First-principles data

We ran PET-MAD-S 1.6 (machine-learned potential) on cubic AuAg2AsCl6 [Fm-3m] and found that its unit cell volume (40 atoms) is 1003 Å³.

We ran r²SCAN+U on orthorhombic Mn5O8 [Imm2] and found that its unit-cell volume is 293.5 Å³, its number of atoms in the cell is 26 and its volume per atom is 11.29 Å³.

When trigonal PbFe2 [P-3m1] is calculated with r2SCAN meta-GGA, the unit cell volume (Z = 2) is 97.87 Å³.

We ran r2SCAN meta-GGA on CuPt-ordered InGaSb2 [R3m] and found that its cell volume (hexagonal axes) is 384.5 Å³ and its number of formula units Z is 3.

When GaY3N4 [P-43m] is calculated with DFT (PBE), the cell volume (8 atoms) is 133.0 Å³ and the volume per atom is 16.63 Å³.

When tetragonal In2CdSrGe [I4mm] is calculated with HSE06 hybrid DFT, the unit cell volume is 269.2 Å³ and the number of formula units Z is 2.

We ran r2SCAN meta-GGA on cubic Tl3Pr [Pm-3m] and found that its cell volume is 111.8 Å³ and its number of formula units Z is 1.

We ran r²SCAN+rVV10 on trigonal Hg2MgTe3 [P3m1] and found that its volume of the unit cell is 205.6 Å³ and its number of atoms in the cell is 6.